According to r²SCAN+rVV10 with HSE06 band edges, S on Br's site in PrOBr [P4/nmm] (in the growth that favours it most) has an E_form at the VBM (q = 0) of 1.25 eV and an E_form at the VBM (q = -1) of 3.12 eV.
According to r²SCAN+rVV10 with HSE06 band edges, an I-for-Se substitution (I_{Se}) in GeAsSe [C2/m] (optimal growth conditions for forming the defect) (remark: further charges may be stable) has an E_form at the VBM (q = +1) of 1.14 eV and an E_form at the VBM (q = 0) of 1.82 eV.
At the r²SCAN+rVV10 with HSE06 band edges level, a La-on-Bi antisite (La_{Bi}) in LaBi3Te6 [P21/m] (2e site at (0.96, 0.25, 0.7), most favorable growth conditions for the defect) shows an E_form at the VBM (q = 0) of 0.18 eV.
According to r²SCAN+rVV10 with HSE06 band edges, a N-for-Te substitution (N_{Te}) in ordered Cd0.2Zn0.8Te0.8Se0.2 [Imm2] (4d position, fractional coordinates 0, 0.3, 0.28, optimal growth conditions for forming this defect) has an E_form at the VBM (q = 0) of 2.79 eV and an E_form at the VBM (q = -1) of 2.84 eV.
At the r²SCAN+rVV10 with HSE06 band edges level, H at an interstitial site (H_{i}) in ordered Sb2Se0.75S2.25 [P-1] (optimal growth conditions for forming the defect) shows an E_form at the VBM (q = +1) of 0.00 eV and an E_form at the VBM (q = -1) of 2.20 eV.
According to r²SCAN+rVV10 with HSE06 band edges, a Mn-for-Si substitution (Mn_{Si}) in SiSe2 [P21/c] (4e site at (0.12, 0.06, 0.12), most favorable growth conditions for the defect) has an E_form at the VBM (q = -1) of 2.46 eV and an E_form at the VBM (q = -2) of 4.90 eV.
At the r²SCAN with HSE06 band edges level, O vacancy in NaHf2(AsO4)3 [R-3c] (site 36f at 0.01 0.19 0.19, in the growth that favours it most) (remark: further charges may be stable) shows an E_form at the VBM (q = +2) of -2.79 eV, an E_form at the VBM (q = +1) of -0.63 eV and an E_form at the VBM (q = 0) of 0.98 eV.
According to r²SCAN+rVV10 with HSE06 band edges, a Si-on-Zn antisite (Si_{Zn}) in Ag2ZnSiTe4 [I-4] (optimal growth conditions for forming the defect) (remark: further charges may be stable) has an E_form at the VBM (q = +2) of 0.35 eV, an E_form at the VBM (q = +1) of 1.04 eV, an E_form at the VBM (q = 0) of 1.43 eV, an E_form at the VBM (q = -1) of 2.98 eV and an E_form at the VBM (q = -2) of 4.48 eV.
At the r²SCAN with HSE06 band edges level, Ge vacancy in SrGeTeO6 [P312] (in the growth that favours it most) shows an E_form at the VBM (q = -4) of 20.67 eV.
At the r²SCAN with HSE06 band edges level, a W-for-Si substitution (W_{Si}) in 4H-SiC (2a site at x = 0, y = 0, z = 0, growth conditions giving the lowest defect formation energy) shows an E_form at the VBM (q = +2) of 1.34 eV, an E_form at the VBM (q = +1) of 2.55 eV, an E_form at the VBM (q = 0) of 4.35 eV, an E_form at the VBM (q = -1) of 7.61 eV and an E_form at the VBM (q = -2) of 11.45 eV.
According to r²SCAN with HSE06 band edges, a native Sr interstitial (Sr_{i}) in tetragonal SrTiO3 [I4/mcm] (optimal growth conditions for forming the defect) (remark: By its imaginary polar vibration the perfect crystal would distort at 0 K, and these numbers are for the undistorted form) has an E_form at the VBM (q = +2) of 0.09 eV, an E_form at the VBM (q = +1) of 3.47 eV and an E_form at the VBM (q = 0) of 6.86 eV.
According to r²SCAN with HSE06 band edges, C at an interstitial site (C_{i}) in anatase TiO2 [I41/amd] (optimal growth conditions for forming the defect) (remark: further charges may be stable) has an E_form at the VBM (q = 0) of 5.60 eV.
According to r²SCAN with HSE06 band edges, a vanadium-site vacancy (v_{V}) in alpha-Zn2V2O7 (optimal growth conditions for forming the defect) (remark: further charges may be stable) has an E_form at the VBM (q = -5) of 20.57 eV.
At the r²SCAN with HSE06 band edges level, a Zn-for-In substitution (Zn_{In}) in Mg2InPN4 [Pmn21] (Δμ from equilibrium with the host's decomposition products) (remark: further charges may be stable) shows an E_form at the VBM (q = 0) of 1.57 eV and an E_form at the VBM (q = -1) of 2.34 eV.
According to r²SCAN with HSE06 band edges, an Al-for-Mg substitution (Al_{Mg}) in spinel MgIn2S4 (optimal growth conditions for forming the defect) has an E_form at the VBM (q = +1) of -1.83 eV, an E_form at the VBM (q = 0) of 0.87 eV and an E_form at the VBM (q = -1) of 4.24 eV.
At the r²SCAN with HSE06 band edges level, a native Ge interstitial (Ge_{i}) in Ba2Ge [Pnma] (optimal growth conditions for forming the defect) (remark: further charges may be stable) shows an E_form at the VBM (q = +1) of 1.22 eV, an E_form at the VBM (q = 0) of 1.30 eV, an E_form at the VBM (q = -1) of 1.54 eV and an E_form at the VBM (q = -2) of 1.98 eV.
At the r²SCAN with HSE06 band edges level, a Fe-for-La substitution (Fe_{La}) in hexagonal La2O3 (optimal growth conditions for forming the defect) (remark: further charges may be stable) shows an E_form at the VBM (q = +1) of 0.42 eV, an E_form at the VBM (q = -1) of 4.73 eV and an E_form at the VBM (q = -2) of 9.09 eV.
At the r²SCAN+rVV10 with HSE06 band edges level, a Hg-on-Se antisite (Hg_{Se}) in Hg3Se2Cl2 [I213] (optimal growth conditions for forming the defect) shows an E_form at the VBM (q = -4) of 12.34 eV.
According to r²SCAN with HSE06 band edges, a Ta-for-Ti substitution (Ta_{Ti}) in ZnTiF6 [R-3] (optimal growth conditions for forming the defect) (remark: further charges may be stable; Its formation energy is below zero at every Fermi level, so either the crystal takes up this defect in bulk, or a competing phase that would limit it isn't listed) has an E_form at the VBM (q = +1) of -5.25 eV.
At the r²SCAN with HSE06 band edges level, a Rh-site vacancy (V_{Rh}) in BiRhS [P213] (optimal growth conditions for forming the defect) (remark: further charges may be stable) shows an E_form at the VBM (q = +1) of 1.92 eV, an E_form at the VBM (q = 0) of 2.11 eV, an E_form at the VBM (q = -1) of 2.28 eV, an E_form at the VBM (q = -2) of 2.86 eV and an E_form at the VBM (q = -3) of 3.58 eV.
At the r²SCAN with HSE06 band edges level, a N-for-O substitution (N_{O}) in calcite-type InBO3 [R-3c] (optimal growth conditions for forming the defect) shows an E_form at the VBM (q = 0) of 2.39 eV and an E_form at the VBM (q = -1) of 5.25 eV.
At the r²SCAN with HSE06 band edges level, a native Hf interstitial (Hf_{i}) in rutile HfO2 [P42/mnm] (optimal growth conditions for forming the defect) (remark: further charges may be stable) shows an E_form at the VBM (q = -2) of 14.98 eV, an E_form at the VBM (q = -3) of 20.16 eV and an E_form at the VBM (q = -4) of 25.34 eV.
At the r²SCAN with HSE06 band edges level, interstitial Zn in Sr2ZnO3 [Pnma] (in the growth that favours it most) (remark: further charges may be stable) shows an E_form at the VBM (q = +2) of -1.77 eV, an E_form at the VBM (q = +1) of 1.54 eV and an E_form at the VBM (q = 0) of 5.17 eV.
According to r²SCAN with HSE06 band edges, interstitial H in Ag2CO3 [P21/m] (in equilibrium with the phases into which the crystal would decompose) (remark: further charges may be stable) has an E_form at the VBM (q = +1) of 0.48 eV and an E_form at the VBM (q = -1) of 3.59 eV.